Crystal  Symmetry  Theory  Result
Ge2S6Si  C2/c, No. 15  r2SCAN+rVV10  unit cell volume (36 atoms) 844.9 Å³
Mg2S3SeZn2  Pm, No. 6  RPBE  unit cell volume 187.1 Å³; number of formula units Z 1; volume per atom 23.39 Å³
Rh6V3W  P2_1/m, No. 11  r²SCAN  unit cell volume 275.4 Å³; number of atoms in the cell 20
TeZr  P-6m2, No. 187  DFT-LDA  unit cell volume (2 atoms) 45.36 Å³; volume per atom 22.68 Å³
BiF3Sc2  P2/m, No. 10  r2SCAN+rVV10  unit cell volume (18 atoms) 367.9 Å³
BiO3RbSr  P2_13, No. 198  r²SCAN  unit cell volume (Z = 4) 537.8 Å³
Hf4CN3  Pmmm  r²SCAN  unit cell volume (8 atoms) 93.79 Å³
AsBi3S3Te3  P1, No. 1  rev-vdW-DF2  unit cell volume 296.7 Å³; number of atoms in the cell 10; volume per atom 29.67 Å³